| Formula | Space group | Theory | Result |
|---|---|---|---|
| Y3Zn | P4/mmm, No. 123 | LDA | unit cell volume (Z = 1) 101.2 Å³; volume per atom 25.31 Å³ |
| LiIrAl2 | Fm-3m | r2SCAN | unit cell volume (Z = 4) 215.8 Å³; volume per atom 13.49 Å³ |
| AgTaWMo | Cmm2 | EAM (force field) | unit cell volume (Z = 2) 135.4 Å³; volume per atom 16.92 Å³ |
| Sr2PtTeO6 | I4/m | PBEsol | unit cell volume (Z = 2) 267.1 Å³; volume per atom 13.35 Å³ |
| K2CdSiO4 | Pca21, No. 29 | r2SCAN | unit cell volume 1007 Å³; number of formula units Z 8 |
| Ag2SiSTe2 | Cmc21 | r2SCAN | unit cell volume 645.0 Å³; number of formula units Z 4 |
| Hf5TiMo2N8 | P2/m, No. 10 | PBEsol | unit cell volume 171.9 Å³; number of formula units Z 1 |
| Nb2Pd3Pt3 | C222, No. 21 | r2SCAN | unit cell volume 247.4 Å³; number of atoms in the cell 16 |
| Sn2STe | Amm2, No. 38 | LDA | unit cell volume 208.1 Å³; number of formula units Z 2 |
| LuAg2In | Fm-3m, No. 225 | r2SCAN | unit cell volume 322.9 Å³; number of atoms in the cell 16; volume per atom 20.18 Å³ |
| Hf4VO8 | Pmmn, No. 59 | r2SCAN | unit cell volume (26 atoms) 317.7 Å³; volume per atom 12.22 Å³ |
| CaMg2P2 | P-3m1, No. 164 | r2SCAN | unit cell volume 107.7 Å³; number of formula units Z 1 |
| Li2CdSiSe2Te2 | C2 | HSE06 | unit cell volume 431.3 Å³; number of atoms in the cell 16; volume per atom 26.96 Å³ |
| NaAgTe | F-43m, No. 216 | PBEsol | unit cell volume 314.7 Å³; number of atoms in the cell 12 |
| Th4UO10 | R-3m, No. 166 | r²SCAN+U | unit cell volume (hexagonal axes, 45 atoms) 650.7 Å³ |
| LaCu4In | F-43m | vdW-DF3-opt1 | unit cell volume 390.3 Å³; number of atoms in the cell 24; volume per atom 16.26 Å³ |
| NaSrPd4Si4 | P4mm, No. 99 | r2SCAN | unit cell volume 178.2 Å³; number of atoms in the cell 10; volume per atom 17.82 Å³ |
| hexagonal diamond Si | - | HSE06 | unit cell volume (4 atoms) 80.44 Å³ |
| BaZnSbF | P4/nmm | LDA | unit cell volume 179.7 Å³; number of atoms in the cell 8; volume per atom 22.46 Å³ |
| Sc2Ti2O7 | C2/m, No. 12 | PBEsol | unit cell volume (Z = 2) 286.6 Å³ |
| BeZn3S4 | P-43m, No. 215 | PBEsol+D3(BJ) | unit cell volume (8 atoms) 139.2 Å³ |
| NbPtSe4 | P2/m, No. 10 | PBE+D3(BJ) | unit cell volume 127.6 Å³; number of atoms in the cell 6 |
| Cs3RbGd4Se8 | R-3m, No. 166 | r2SCAN | unit cell volume (hexagonal axes) 1580 Å³; number of formula units Z 3 |
| Sr2ThIr8PbGe2Si6 | P4/mmm, No. 123 | r2SCAN | unit cell volume (20 atoms) 357.4 Å³ |